{"formula": "ScP3O9 (scandium metaphosphate)", "sg": "Cc, #9", "xc": "r2SCAN", "remark": "signs depend on the cell's orientation", "second-harmonic coefficient (d32) [pm/V]": -0.83, "second-harmonic coefficient (d11) [pm/V]": -0.48, "second-harmonic coefficient (d33) [pm/V]": 0.26, "second-harmonic coefficient (d31) [pm/V]": 0.22, "second-harmonic coefficient (d13) [pm/V]": 0.16, "second-harmonic coefficient (d12) [pm/V]": -0.05}
{"formula": "NH4NaPO3F·H2O", "sg": "Pc, #7", "xc": "r2SCAN", "remark": "signs depend on the cell's orientation", "second-harmonic coefficient (d11) [pm/V]": 0.65, "second-harmonic coefficient (d33) [pm/V]": -0.39, "second-harmonic coefficient (d32) [pm/V]": 0.31, "second-harmonic coefficient (d13) [pm/V]": 0.06, "second-harmonic coefficient (d31) [pm/V]": 0.04, "second-harmonic coefficient (d12) [pm/V]": -0.02}